Ge3SSeTe [Cm, No. 8]
functional: PET-MAD-S 1.6 (machine-learned potential)
unit cell volume (Z = 2): 294.7 Å³

ordered MgBr0.5I1.5 [Pm, No. 6]
functional: r2SCAN+D3(BJ)
unit cell volume (6 atoms): 196.0 Å³